First-principles data

According to r²SCAN with HSE06 band edges, Ag replacing La (Ag(La)) in hexagonal La2O3 (at the defect's most favorable μ limit) (remark: further charges may be stable) has a formation energy with Fermi level in mid gap of 0.52 eV.
According to r2SCAN, HfAu3 (#59) has a bulk modulus of 168 GPa.
According to r²SCAN+rVV10 shifted to the HSE06 gap, C14H10BrNO2 (Cc) has an onset of direct absorption at 1 per μm of 3.91 eV, a calculated onset above band gap of 0.05 eV, an onset of direct absorption at 10 per μm of 4.82 eV, a direct absorption at 589 nm of 0.00 per μm and an efficiency of an ideal solar cell 0.5 μm thick by direct absorption of 0.1 %.
According to HSE06, HfZrSi4C6 (#8) has a formation energy of -0.13 eV per atom.
At the PET-OMAD-S (machine-learned potential) level, In2Ga2NSb3 (P3m1) shows a lowest optical phonon at the zone centre (negative if imaginary) of 24.38 cm⁻¹.
At the PBEsol+DMFT level, MnAu2Ag6 (#2) (under uniaxial strain of -1% in the [100] direction) shows a largest lasting moment of a d shell in the paramagnet of 3.825 μB and a largest instantaneous moment of a d shell of 3.901 μB.
At the r2SCAN level, LiTiCoSi (#216) shows a shear modulus of 116 GPa and a Young's modulus of 280 GPa.
At the r²SCAN+rVV10 level, C16H17ClN2O3 (#2) shows a distance to the next valence band of 0.01 eV.